Computed values

Task: estimate the MEAM (force field) result for intermetallic CoAl₆ (P1̄).
Answer: volume of the unit cell (7 atoms) 106.3 Å³

Q: What does vdW-DF2 give for intermetallic Li₂PtGa (F4̄3m)?
A: The volume of the unit cell (16 atoms) is 241.9 Å³.